Computed values

barium magnesium antimonide (BaMg<sub>2</sub>Sb<sub>2</sub>) [No. 164], O atom occupying a Sb lattice site, at the chemical potential limit most favorable to the defect
functional: r2SCAN+rVV10 with HSE06 band edges
energy of formation for net charge +1 with the electron chemical potential at the VBM: 1.98 eV
energy of formation for net charge 0 with the electron chemical potential at the VBM: 2.83 eV
energy of formation for net charge -1 with the electron chemical potential at the VBM: 4.15 eV

Cr2S3 [P21/m], at 300 K
functional: DFT (r2SCAN)
lattice thermal conductivity (κ<sub>l</sub>) along [100]: 8.6 W m-1 K-1
lattice thermal conductivity along the b axis: 20 W m-1 K-1
c-axis lattice thermal conductivity: 8.4 W m-1 K-1
measured: Cr2S3 (phase not stated): thermal conductivity 2.43 W/(m K)

F-43m ZnTe(110) on F-43m InP(110)
functional: r2SCAN+rVV10
ideal work of separation: 1.29 J/m²
shortest interfacial contact distance: 2.32 Å
interface dipole Δ: 0.0196 eV

R-3m KYS2(0001) on R-3m RbLuS2(0001), fit 3
functional: r2SCAN+rVV10
ideal work of separation: 1.38 J/m²
shortest interfacial contact distance: 3.20 Å
interface dipole Δ: 0.260 eV

strontium aluminum arsenide (Sr<sub>3</sub>Al<sub>2</sub>As<sub>4</sub>) [No. 15], antisite Al on the As sublattice, 8f site at (0.12, 0.32, 0.02), most favorable growth conditions for the defect
functional: r2SCAN+rVV10 with HSE06 band edges
energy of formation for net charge -2 with the electron chemical potential at the VBM: 4.37 eV

Be<sub>2</sub>Ge<sub>2</sub>As<sub>3</sub>P [No. 5], As vacancy defect, crystallographic site 2a located at 0, 0.77, 0
functional: hybrid DFT (HSE06)
charge-state transition level (1+/0) referenced to the VBM: 0.51 eV
charge-state transition level (1+/0) under the CBM: 0.82 eV
charge-state transition level (0/1−) referenced to the VBM: 0.82 eV
charge-state transition level (0/1−) under the CBM: 0.51 eV

tungsten iron nitride (W<sub>3</sub>Fe<sub>3</sub>N) [No. 227]
functional: DFT (r2SCAN)
formation energy from the elements: -0.05 eV atom⁻¹

Ta4Co5As5 [I-4], self-trapped hole
functional: DFT (r2SCAN)
stabilisation energy of the self-trapped state: 0.03 eV
E<sub>t</sub> − E<sub>v</sub>: 0.42 eV
lattice deformation energy: 0.39 eV

indium silver antimonide (In<sub>2</sub>AgSb) [No. 38]
functional: RPA@r2SCAN
remark: doubtful: it includes the strain energy of another functional's geometry
formation energy from the elements: 0.07 eV atom⁻¹

potassium copper vanadium sulfide (K<sub>2</sub>CuVS<sub>4</sub>) [No. 70]
functional: r2SCAN and r2SCAN+rVV10
static dielectric constant ε<sub>0</sub>: 7.6

β-Ga2O3/β-Al0.25In0.25Ga1.5O3 on β-Al0.25In0.25Ga1.5O3(001)
functional: a dielectric-dependent hybrid + spin-orbit coupling
remark: this method failed a lab check: barrier for holes
valence band offset (β-Ga<sub>2</sub>O<sub>3</sub> relative to β-Al<sub>0.25</sub>In<sub>0.25</sub>Ga<sub>1.5</sub>O<sub>3</sub>): -0.006 eV

Ti-Cu-Al compound Ti<sub>2</sub>CuAl<sub>3</sub> [No. 166], biaxial ε<sub>∥</sub> = +1.5%, (11-20) plane
functional: MACE-MPA-0 (machine-learned potential)
lowest zone-center optical phonon frequency (negative if imaginary): 85.16 cm^-1

BaCu2O4 [I41/a], neutral O vacancy, 28-atom cell, from the pure elements
functional: PBEsol+D3
remark: doubtful: it includes the strain energy of another functional's geometry
formation enthalpy: 1.67 eV

yttrium germanide (Y<sub>5</sub>Ge) [No. 12]
functional: HSEsol
theoretical energy gap: 0.00 eV

Ga<sub>2</sub>TeS<sub>2</sub> [No. 9], F atom occupying a Te lattice site
functional: hybrid DFT (HSE06)
charge-state transition level (1+/1−) referenced to the VBM: 1.48 eV
charge-state transition level (1+/1−) under the CBM: 1.04 eV

La2GaN3 [C2/c], Si on Ga's site, in equilibrium with the phases into which the crystal would decompose
functional: r2SCAN with HSE06 band edges
energy of formation for net charge +1 with the electron chemical potential at the VBM: -1.82 eV
energy of formation for net charge 0 with the electron chemical potential at the VBM: 0.80 eV